Simulation summary

r2SCAN gives orthorhombic Tl₂SrO₄ in Pnma a 44 component of the elastic stiffness tensor in Voigt notation of 41.4 GPa, a 55 component of the elastic stiffness tensor in Voigt notation of 46.3 GPa and a 66 component of the elastic stiffness tensor in Voigt notation of 40.2 GPa.
r2SCAN+rVV10 predicts that trigonal Sb₂S in P-3m1 has a 11 component of the elastic stiffness tensor in Voigt notation of 95.9 GPa, a 12 component of the elastic stiffness tensor in Voigt notation of 35.5 GPa, a 13 component of the elastic stiffness tensor in Voigt notation of 25.4 GPa, a 33 component of the elastic stiffness tensor in Voigt notation of 28.9 GPa, a 44 component of the elastic stiffness tensor in Voigt notation of 26.6 GPa and a 14 component of the elastic stiffness tensor in Voigt notation of -13.9 GPa.
r2SCAN+U gives rhombohedral La₂CoPdO₆ in R-3 a 11 component of the elastic stiffness tensor in Voigt notation of 260 GPa, a 12 component of the elastic stiffness tensor in Voigt notation of 145 GPa, a 13 component of the elastic stiffness tensor in Voigt notation of 115 GPa, a 33 component of the elastic stiffness tensor in Voigt notation of 246 GPa, a 44 component of the elastic stiffness tensor in Voigt notation of 67.6 GPa and a 14 component of the elastic stiffness tensor in Voigt notation of -1.6 GPa.
r2SCAN+rVV10 predicts that orthorhombic BaAgAuTe₂ in Cmme (remark: elastically unstable) has a 44 component of the elastic stiffness tensor in Voigt notation of 8.3 GPa, a 55 component of the elastic stiffness tensor in Voigt notation of 19.9 GPa and a 66 component of the elastic stiffness tensor in Voigt notation of -6.2 GPa.
r2SCAN+rVV10 gives orthorhombic KAuS in Cmcm a 11 component of the elastic stiffness tensor in Voigt notation of 54.3 GPa, a 12 component of the elastic stiffness tensor in Voigt notation of 5.3 GPa, a 13 component of the elastic stiffness tensor in Voigt notation of 6.1 GPa, a 22 component of the elastic stiffness tensor in Voigt notation of 53.7 GPa, a 23 component of the elastic stiffness tensor in Voigt notation of 24.8 GPa and a 33 component of the elastic stiffness tensor in Voigt notation of 28.4 GPa.
r2SCAN predicts that triclinic CaZnSi₃O₈ in P-1 has a 44 component of the elastic stiffness tensor in Voigt notation of 46.0 GPa, a 55 component of the elastic stiffness tensor in Voigt notation of 32.6 GPa, a 66 component of the elastic stiffness tensor in Voigt notation of 36.1 GPa, a 14 component of the elastic stiffness tensor in Voigt notation of -1.6 GPa, a 15 component of the elastic stiffness tensor in Voigt notation of -17.1 GPa and a 16 component of the elastic stiffness tensor in Voigt notation of -7.2 GPa.
r2SCAN gives monoclinic FeTa₂Se₄ in C2/m a 11 component of the elastic stiffness tensor in Voigt notation of 134 GPa, a 12 component of the elastic stiffness tensor in Voigt notation of 43.9 GPa, a 13 component of the elastic stiffness tensor in Voigt notation of 43.3 GPa, a 22 component of the elastic stiffness tensor in Voigt notation of 169 GPa, a 23 component of the elastic stiffness tensor in Voigt notation of 63.4 GPa and a 33 component of the elastic stiffness tensor in Voigt notation of 178 GPa.
r2SCAN+rVV10 gives monoclinic SiSeS in P2₁/c a 44 component of the elastic stiffness tensor in Voigt notation of 19.9 GPa, a 55 component of the elastic stiffness tensor in Voigt notation of 11.1 GPa, a 66 component of the elastic stiffness tensor in Voigt notation of 9.8 GPa, a 15 component of the elastic stiffness tensor in Voigt notation of 3.0 GPa, a 25 component of the elastic stiffness tensor in Voigt notation of -6.1 GPa and a 35 component of the elastic stiffness tensor in Voigt notation of -11.5 GPa.
r2SCAN+rVV10 gives hexagonal K₆HgSe₄ in P6₃mc a 11 component of the elastic stiffness tensor in Voigt notation of 39.2 GPa, a 12 component of the elastic stiffness tensor in Voigt notation of 19.2 GPa, a 13 component of the elastic stiffness tensor in Voigt notation of 15.6 GPa, a 33 component of the elastic stiffness tensor in Voigt notation of 22.4 GPa and a 44 component of the elastic stiffness tensor in Voigt notation of 9.8 GPa.
r2SCAN+rVV10 gives triclinic C₁₁H₁₂AgBrN₂ in P-1 a 45 component of the elastic stiffness tensor in Voigt notation of 0.2 GPa, a 46 component of the elastic stiffness tensor in Voigt notation of -0.3 GPa and a 56 component of the elastic stiffness tensor in Voigt notation of 0.9 GPa.
r2SCAN+rVV10 gives triclinic copper(II) thiocyanate in P-1 a 24 component of the elastic stiffness tensor in Voigt notation of 4.1 GPa, a 25 component of the elastic stiffness tensor in Voigt notation of 0.2 GPa, a 26 component of the elastic stiffness tensor in Voigt notation of 26.3 GPa, a 34 component of the elastic stiffness tensor in Voigt notation of -0.4 GPa, a 35 component of the elastic stiffness tensor in Voigt notation of -2.0 GPa and a 36 component of the elastic stiffness tensor in Voigt notation of -0.1 GPa.
r2SCAN predicts that MgTiCu4Al2 in P4/mmm has a 11 component of the elastic stiffness tensor in Voigt notation of 249 GPa, a 12 component of the elastic stiffness tensor in Voigt notation of 20.9 GPa, a 13 component of the elastic stiffness tensor in Voigt notation of 98.0 GPa, a 33 component of the elastic stiffness tensor in Voigt notation of 180 GPa, a 44 component of the elastic stiffness tensor in Voigt notation of 86.0 GPa and a 66 component of the elastic stiffness tensor in Voigt notation of 25.0 GPa.
r2SCAN gives double perovskite barium calcium tungstate in Fm-3m a 11 component of the elastic stiffness tensor in Voigt notation of 246 GPa, a 12 component of the elastic stiffness tensor in Voigt notation of 64.0 GPa and a 44 component of the elastic stiffness tensor in Voigt notation of 59.8 GPa.
r2SCAN gives monoclinic Ca₂MgMnSe₄ in P2/m a 46 component of the elastic stiffness tensor in Voigt notation of 1.7 GPa.
r2SCAN gives clinocervantite (diantimony tetroxide) a 11 component of the elastic stiffness tensor in Voigt notation of 272 GPa, a 12 component of the elastic stiffness tensor in Voigt notation of 54.6 GPa, a 13 component of the elastic stiffness tensor in Voigt notation of 53.8 GPa, a 22 component of the elastic stiffness tensor in Voigt notation of 195 GPa, a 23 component of the elastic stiffness tensor in Voigt notation of 67.3 GPa and a 33 component of the elastic stiffness tensor in Voigt notation of 180 GPa.
r2SCAN gives orthorhombic Sc₄SbSe₂ in Cmcm a 11 component of the elastic stiffness tensor in Voigt notation of 129 GPa, a 12 component of the elastic stiffness tensor in Voigt notation of 60.8 GPa, a 13 component of the elastic stiffness tensor in Voigt notation of 56.6 GPa, a 22 component of the elastic stiffness tensor in Voigt notation of 108 GPa, a 23 component of the elastic stiffness tensor in Voigt notation of 68.5 GPa and a 33 component of the elastic stiffness tensor in Voigt notation of 123 GPa.
r2SCAN predicts that tetrarooseveltite (bismuth arsenate) has a 16 component of the elastic stiffness tensor in Voigt notation of -32.5 GPa.
r2SCAN predicts that ZnAl14Si in Amm2 has a 44 component of the elastic stiffness tensor in Voigt notation of 32.8 GPa, a 55 component of the elastic stiffness tensor in Voigt notation of 27.8 GPa and a 66 component of the elastic stiffness tensor in Voigt notation of 31.6 GPa.
r2SCAN predicts that tetragonal Cu₂MnGaSe₄ in I-4 has a 11 component of the elastic stiffness tensor in Voigt notation of 79.3 GPa, a 12 component of the elastic stiffness tensor in Voigt notation of 57.8 GPa, a 13 component of the elastic stiffness tensor in Voigt notation of 56.8 GPa, a 33 component of the elastic stiffness tensor in Voigt notation of 85.8 GPa, a 44 component of the elastic stiffness tensor in Voigt notation of 27.8 GPa and a 66 component of the elastic stiffness tensor in Voigt notation of 29.2 GPa.
r2SCAN+rVV10 predicts that rhombohedral TlErS₂ in R-3m has a 11 component of the elastic stiffness tensor in Voigt notation of 101 GPa, a 12 component of the elastic stiffness tensor in Voigt notation of 27.8 GPa, a 13 component of the elastic stiffness tensor in Voigt notation of 34.5 GPa, a 33 component of the elastic stiffness tensor in Voigt notation of 97.0 GPa, a 44 component of the elastic stiffness tensor in Voigt notation of 31.6 GPa and a 14 component of the elastic stiffness tensor in Voigt notation of 12.2 GPa.
r2SCAN predicts that orthorhombic Y₂ZnSi₃ in Imm2 has a 11 component of the elastic stiffness tensor in Voigt notation of 130 GPa, a 12 component of the elastic stiffness tensor in Voigt notation of 50.5 GPa, a 13 component of the elastic stiffness tensor in Voigt notation of 68.3 GPa, a 22 component of the elastic stiffness tensor in Voigt notation of 176 GPa, a 23 component of the elastic stiffness tensor in Voigt notation of 54.5 GPa and a 33 component of the elastic stiffness tensor in Voigt notation of 228 GPa.
r2SCAN gives orthorhombic YZrSi₂ in Amm2 a 44 component of the elastic stiffness tensor in Voigt notation of 70.3 GPa, a 55 component of the elastic stiffness tensor in Voigt notation of 55.9 GPa and a 66 component of the elastic stiffness tensor in Voigt notation of 129 GPa.
r2SCAN predicts that orthorhombic ScZrAg in Cmcm has a 44 component of the elastic stiffness tensor in Voigt notation of 15.5 GPa, a 55 component of the elastic stiffness tensor in Voigt notation of 31.6 GPa and a 66 component of the elastic stiffness tensor in Voigt notation of 43.5 GPa.
r2SCAN predicts that tetragonal Ca₅Zn₃ in P4/mmm has a 11 component of the elastic stiffness tensor in Voigt notation of 52.6 GPa, a 12 component of the elastic stiffness tensor in Voigt notation of 17.2 GPa, a 13 component of the elastic stiffness tensor in Voigt notation of 17.7 GPa, a 33 component of the elastic stiffness tensor in Voigt notation of 43.6 GPa, a 44 component of the elastic stiffness tensor in Voigt notation of 20.9 GPa and a 66 component of the elastic stiffness tensor in Voigt notation of 23.5 GPa.